Task: estimate the TASK result for PbB2S4 (I422) (remark: doubtful).
Answer: m_e* 1.10 m0

Task: estimate the DFT-r2SCAN result for RbNiPaS3 (Cmcm).
Answer: m_e* 12.00 m0

Task: estimate the mBEEF result for Zn2BeTeSe2 (Cm).
Answer: m_e* 0.17 m0

Task: estimate the DFT-r2SCAN result for In2BaP2 (R-3m).
Answer: m_e* 0.08 m0

Q: What does DFT-r2SCAN give for Rb3Sr2SbO6 (C2/m)?
A: The m_e* is 0.41 m0.

Task: estimate the DFT-r2SCAN result for CaLi2SiSe4 (I-42m).
Answer: m_e* 0.43 m0

Q: What does vdW-DF-C09 give for SbAlI6 (C2/m)?
A: The m_e* is 0.89 m0.

Task: estimate the r2SCAN+U result for CoLaB3O7 (Cmme).
Answer: m_e* 4.70 m0

Task: estimate the DFT (LDA) result for WMoIn2N6 (R3).
Answer: m_e* 0.88 m0

Task: estimate the DFT-PBEsol result for PdRbCsCl4 (Pmmm) (remark: doubtful).
Answer: m_e* 1.29 m0

Q: What does DFT-r2SCAN give for TiLa2P2N6 (R-3m)?
A: The m_e* is 1.20 m0.

Q: What does rev-vdW-DF2 give for Cd4MgSeTe4 (R3m)?
A: The m_e* is 0.05 m0.